Calculated properties

[r²SCAN] Ca2Ni7GaP3 (space group I-4m2): hyperbolic window width = 0.18 eV, ⟨ε_2^inter⟩ (800–2500 nm) = 33
[r2SCAN+U] KNpVBr6 (space group P-31c): neptunium site moment = 3.78 μ_B, vanadium site moment = 2.61 μ_B
[r²SCAN] GaPdTm (space group Pnma, orthorhombic): R at λ = 450 nm = 42 %, R at λ = 550 nm = 55 %, R at λ = 633 nm = 62 %, R at λ = 650 nm = 61 %
[r²SCAN] AlAuHf4C2 (space group P-6m2, hexagonal): mean Hf Bader volume = 13.6 Å^3, mean Au Bader volume = 25.4 Å^3, mean Al Bader volume = 24.1 Å^3, mean C Bader volume = 13.8 Å^3
[DFT-LDA] Al4Ni2CoIr (space group I4mm, tetragonal): atomic volume = 11.9 Å^3/atom
[r2SCAN+rVV10] EuGeBr4 (space group C2, monoclinic): formation enthalpy = -1.41 eV atom⁻¹
[r2SCAN+U] Mn6SiO8 (space group I-4, tetragonal): density = 4.12 g/cm3, decomposition energy ΔE_d (compound minus competing phases) = 180 meV/atom
[r2SCAN+U] Ba3ZrV2O9 (space group C2): occupation n_5p per Ba atom = 5.9, normalized first moment of the occupied Ba 5p projected density of states about the VBM = -11.34 eV, occupation n_4d per Zr atom = 1.9, normalized first moment of the occupied Zr 4d projected density of states about the VBM = -4.05 eV, occupation n_3d per V atom = 3.0, normalized first moment of the occupied V 3d projected density of states about the VBM = -3.38 eV